La6Co2N [C2/m], (010) surface, 5.7 Å film
functional: WC
WF: 1.60 eV

CuMg2InSe4 (copper magnesium indium selenide) [Cm]
functional: HSE06 with spin–orbit coupling
Seebeck coefficient α (undoped, direction of maximum σ, T = 600 K): -316 uV/K
Seebeck coefficient α (undoped, direction of maximum σ, T = 900 K): -223 uV/K
Seebeck coefficient S of the undoped material at 600 K along the axis of second-highest conductivity: -778 uV/K
Seebeck coefficient S of the undoped material at 900 K along the axis of second-highest conductivity: -536 uV/K
intrinsic thermopower along the third most conductive direction at 600 K: -840 uV/K
intrinsic thermopower along the third most conductive direction at 900 K: -544 uV/K

intermetallic Hf2NbGa [Cmcm], lattice parameters set to Hf2NbAl values
functional: GGA-PBEsol
bulk elastic modulus: 123 GPa

ErLa2O4Cl [P4/mmm]
functional: HSE
remark: not the ground state
V/N: 18.3 Å³/atom

V4AlC3 MAX phase [P6_3/mmc]
functional: r²SCAN
V 3d contribution to N(EF) in states per eV per V atom: 0.73
Al 3p contribution to N(EF) in states per eV per Al atom: 0.072
C 2p contribution to N(EF) in states per eV per C atom: 0.028

EuAmZrTiO6 [F-43m]
functional: r2SCAN+U
total solar absorptance of an opaque surface: 81 %
luminous transmittance of a 10 nm thick film: 88 %
mean imaginary part of the interband dielectric function from 800 to 2500 nm: 5.7

intermetallic FeGa [R-3m], evaluated at temperature T = 600 K
functional: r²SCAN
remark: metallic, and in good metals electrons carry most of the heat; the lattice part leaves out scattering by electrons, so may be too high
κL along a in a single 100 nm grain: 1.2 W m-1 K-1
lattice thermal conductivity along the b axis within a single 100 nm grain: 1.2 W m-1 K-1
lattice thermal conductivity κL of an individual 100 nm crystallite along the c axis: 1.5 W m-1 K-1

intermetallic PdIn4 [P4/mmm]
functional: r²SCAN
⟨V_Bader⟩(Pd): 21.6 Å3
⟨V_Bader⟩(In): 25.5 Å3

Rb2AgAlH6 [I4/mmm]
functional: r2SCAN shifted to the HSE06 gap
computed offset of the absorption onset above the band gap: 1.01 eV
direct optical absorption onset E_onset at 10 μm⁻¹: 3.29 eV
α_dir(589 nm): 0.00 per μm
ideal solar cell efficiency for a 0.5 μm thick absorber with direct absorption only: 2.1 %

Pb4La4Ti7O24 [P3]
functional: r2SCANh
formation enthalpy: -3.09 eV/atom

NiTl2F6 (nickel thallium fluoride) [P-3m1]
functional: PET-MAD-S 1.6 (machine-learned potential)
bulk elastic modulus: 29 GPa

GaAs, Au migration by the interstitial mechanism, zinc-blende, charge +1
functional: RPA+ on HSE06's orbitals
activation energy for 3D migration: 0.22 eV